Q: What does r2SCAN meta-GGA give for CuAl2-type iron digermanide (calculated at 300 K) (remark: metallic, and in good metals electrons carry most of the heat; the lattice part leaves out scattering by electrons, so may be too high)?
A: The κe at 300 K (Wiedemann–Franz, PBEsol) is 16 W/(m·K), the phononic part of the thermal conductivity for heat flow along the crystallographic a axis is 7.8 W/(m·K), the κph ∥ b is 7.8 W/(m·K) and the phonon thermal conductivity parallel to c is 8.9 W/(m·K).

Q: What does r2SCAN meta-GGA give for TiCr2Ir3 in P42/mcm?
A: The site magnetic moment (max.) is 2.67 μB, the spontaneous magnetization is 0.00 T and the absolute spin polarisation at the Fermi level is 0.00 %.

Q: What does r2SCAN+rVV10 give for ZnO-In₂O₃ glass (molar ratio 78.8:21.2) (remark: a learned potential made the glass)?
A: The harmonic specific heat at 500 K is 0.491 J g⁻¹ K⁻¹ and the harmonic specific heat at 600 K is 0.504 J g⁻¹ K⁻¹.

Task: estimate the HSE06+D3 result for chalcopyrite lithium gallium telluride in I-42d.
Answer: cell volume per atom 28 Å³ per atom

Task: estimate the r2SCAN with HSE06 band edges result for a N-on-O substitution (N_O) in tetragonal calcium tungstate (in the growth limit that most favours this defect).
Answer: formation energy E_f of the defect with charge +3 for a Fermi level at the top of the valence band -1.43 eV, formation energy E_f of the defect with charge +2 for a Fermi level at the top of the valence band -0.60 eV, formation energy E_f of the defect with charge +1 for a Fermi level at the top of the valence band 0.93 eV, formation energy E_f of the defect with charge 0 for a Fermi level at the top of the valence band 2.65 eV and formation energy E_f of the defect with charge -1 for a Fermi level at the top of the valence band 4.93 eV

Task: estimate the r2SCAN meta-GGA result for Ti₅Au₂Al in I4/mmm.
Answer: plasma frequency 2.90 eV, r.m.s. Fermi speed 3.46 ×10⁵ m/s, ρ·λ 21.7 ×10⁻¹⁶ Ω m², smallest principal plasma frequency 1.84 eV, ωp,max 3.30 eV and resistivity × MFP along the best axis 17.3 ×10⁻¹⁶ Ω m²

Task: estimate the r2SCAN meta-GGA result for YCoFeGe₂ in I-4m2.
Answer: cell volume per atom 16 Å³ per atom

Q: What does r2SCAN meta-GGA give for CaLaMg in P4/nmm?
A: The logarithmic volume derivative of the magnetic moment is 1.46 and the inverse volume compressibility is 24.7 GPa.

Q: What does r2SCAN meta-GGA give for TaIrCu in Imm2?
A: The Fermi-level DOS projected onto Ta 5d orbitals (per eV per Ta atom) is 0.78, the Fermi-level DOS projected onto Ir 5d orbitals (per eV per Ir atom) is 0.39 and the Fermi-level DOS projected onto Cu 3d orbitals (per eV per Cu atom) is 0.094.

Task: estimate the r2SCAN meta-GGA result for Y₈PtAs₃Se₄ in R-3m.
Answer: density of states at the Fermi energy 0.51 per eV per atom

Task: estimate the r2SCAN meta-GGA result for KBi₂CuS₄ in Cmc2₁.
Answer: max. phonon frequency 298 cm^-1, maximum ωLO(Γ) 279 cm^-1, arithmetic mean of the phonon frequencies 141 cm^-1, TD derived from the average phonon frequency 270 K, widest phononic band gap 0 cm^-1 and zero-point energy 26.2 meV atom⁻¹

Q: What does r2SCAN meta-GGA give for Nb₆FeAl in Pm-3?
A: The mean atoms-in-molecules (AIM) charge on Nb is 0.20 e, the mean atoms-in-molecules (AIM) charge on Fe is -0.88 e and the mean atoms-in-molecules (AIM) charge on Al is -0.31 e.